DFT-r2SCAN run on CrLi2NaO4 [I-42m] finished: formation energy = -2.14 eV per atom
r2SCAN+U+rVV10 run on C4H8O8V [Aea2] finished: energy above hull = 124 meV/atom, density = 1.97 g/cm³
DFT-r2SCAN run on Sn4Mg3CaSr2 [P-4m2], 119Sn Mössbauer spectrum finished: mean isomer shift against CaSnO3 or SnO2 = 2.05 mm/s
r2SCAN+U run on Pu2KF6 [I4/mmm] finished: field gradient Vzz (K) = -1.73 ×10²¹ V/m², field gradient's asymmetry (K) = 0.12, quadrupole coupling size (K) = 2.52 MHz, highest NQR line (K) = 1.27 MHz
DFT-r2SCAN run on TaY3O7 [P1] finished: electron density of states mass = 9.1 m_e, effective density of conduction states at 300 K = 6.8e+20 per cm³, distance to the next conduction band = 0.15 eV, hole mass = 4.1 m_e, hole density of states mass = 6.4 m_e, effective density of valence states at 300 K = 4.1e+20 per cm³
DFT-r2SCAN run on TaPt3 [Pmmn] finished: mean Bader basin volume (Ta) = 11.7 Å³, mean Bader basin volume (Pt) = 16.9 Å³
r2SCAN+U and HSE06 run on TiFe2Ba3O9 [P63mc] finished: largest longitudinal e = 1.82 C/m², largest longitudinal d = 6.8 pC/N, largest shear d = 5.0 pC/N, size of hydrostatic d = 7.1 pC/N, largest longitudinal g = 21.3 mV m/N, largest thickness coupling k2 = 3.9 %
strained cells' levels (r2SCAN, without spin-orbit coupling) run on TaCu2RbTe4 [Ama2], temperature: 300, bands: hse06, carriers: electrons, doping: 19 finished: electrons' deformation potential = 0.9 eV
DFT-r2SCAN run on Pt6RhMn [P4/mmm] finished: elastic constant (C11) = 367 GPa, elastic constant (C12) = 168 GPa, elastic constant (C13) = 199 GPa, elastic constant (C33) = 326 GPa, elastic constant (C44) = 100 GPa, elastic constant (C66) = 63.7 GPa
DFT-HSE06 run on Mo16Mg8PoO55 [P1] finished: volume = 16.4 Å³ per atom
r2SCAN+rVV10 with HSE06 band edges run on Cu(001) on Na2O(110) (antifluorite structure) finished: electron barrier = 0.84 eV
DFT-HSE06 run on Ti3CrS8 [R-3m] finished: computed band gap = 0.00 eV
r2SCAN with HSE06 band edges run on chalcopyrite zinc silicon arsenide [I-42d], phosphorus incorporated on the silicon sublattice finished: emission width at 300 K (hole capture at charge 0) = 0.24 eV
DFT-r2SCAN run on amorphous Si0.7Y0.3O1.85–InAlAs2 interface (remark: a learned potential made the glass; this method failed its lab check) finished: insulator density = 3.134 g/cm³, insulator's optical permittivity = 2.604
DFT-r2SCAN run on Co8LaSi5 [I4/mcm] finished: volume = 12.5 Å³ per atom
r2SCAN+rVV10 run on SnCaTe2 [P4/mmm] (remark: has imaginary modes) finished: most imaginary phonon frequency = -25 cm-1, highest phonon frequency = 200 cm-1, highest longitudinal phonon frequency at gamma = 182 cm-1
r2SCAN+rVV10 run on As2Se3 (arsenic triselenide) [P-1], T = 300 K finished: lattice thermal conductivity (a) = 1.1 W/(m K), lattice thermal conductivity (b) = 0.86 W/(m K), lattice thermal conductivity (c) = 0.48 W/(m K); vs experiment: As2Se3 (amorphous): thermal conductivity 0.205 W/(m K); As2Se3 (phase not stated): thermal conductivity 1.4 W/(m K) (298 K)
DFT-HSE06 run on CoPd3 [Cmmm] finished: formation energy = -0.28 eV per atom
r2SCAN+SOC run on TaFrSiS5 [P-1] finished: valence spin splitting = 0.00 meV, valence spin splitting coefficient α = 0.00 eV Å, conduction spin splitting = 0.00 meV, conduction spin splitting coefficient α = 0.00 eV Å
GFN1-xTB (tight binding) run on ordered Sn0.5Si0.5 [Amm2] finished: highest zone-centre vibration of the computed cell = 474.1 cm⁻¹
DFT-r2SCAN run on Al6Hf2Si [C2/m] finished: interband ε2 (3 eV) = 22, interband ε2 (5 eV) = 8.9
r2SCAN+rVV10, against HSE06's band edges run on beta-germanium disulfide [P21/c], boron incorporated on the germanium sublattice finished: defect's acceptor level, above the valence-band top = 1.29 eV, defect's deepest level, from the nearer band edge = 1.29 eV, peak of the defect's emission = 1.41 eV, defect's classical barrier to capture = 0.65 eV
r2SCAN+U run on Sr2MnCmO6 [P21/c] finished: nearest neighbours (Mn–O) = 1.93 Å, nearest neighbours (Cm–O) = 2.18 Å, nearest neighbours (Sr–O) = 2.56 Å
r2SCAN+rVV10 run on Sc2Te3 (scandium(III) telluride) [P21/m] finished: highest phonon frequency = 276 cm-1, highest longitudinal phonon frequency at gamma = 273 cm-1, mean phonon frequency = 136 cm-1, Debye temperature of the mean phonon frequency = 261 K, widest phonon gap = 32 cm-1, zero point energy = 25.3 meV/atom
DFT-r2SCAN run on EuNa2O3 [C2/c] finished: energy above hull = 11 meV/atom, cohesive energy = 4.25 eV/atom, density = 4.94 g/cm³
HSE03 run on Cr3N2, (0001) film, ~7 Å thick, outermost N replaced by P finished: computed band gap = 0.00 eV
DFT-r2SCAN run on RhRu2 [Cmcm] finished: colour CIELAB (L*) = 88, colour CIELAB (a*) = -1, colour CIELAB (b*) = -1, colour CIELAB (C*) = 2
SevenNet-l3i5 (machine-learned potential) run on Cu2Ni3Y [P6/mmm] finished: elastic constant C44 = 40.66 GPa, Poisson's ratio (Hill average) = 0.336, longitudinal speed of sound in a polycrystal = 5.091 km/s, transverse speed of sound in a polycrystal = 2.533 km/s, elastic Debye temperature = 350.7 K
DFT-r2SCAN run on RaCl2·2H2O [P21/c] finished: energy above hull = 0.0 meV/atom, cohesive energy = 3.79 eV/atom, density = 4.00 g/cm³, formation energy with spin-orbit coupling = -1.667 eV/atom; vs experiment: RaCl2(H2O)2 (phase not stated): formation enthalpy -1464 kJ/mol, or -1.686 eV/atom (298 K)
LDA+U run on KMn3O6 [C2/m] finished: computed band gap = 0.00 eV
DFT-r2SCAN run on SnZrPd2 [P63/mmc] finished: permittivity at 633 nm (ε1) = 12, permittivity at 633 nm (ε2) = 13
DFT-r2SCAN run on Mg3LuCaLiN4 [Pc] finished: volume = 12.3 Å³ per atom